PET-OMat-S (machine-learned potential) gives FeCo3Al2 in P4/mmm an E_form of -0.4 eV/atom.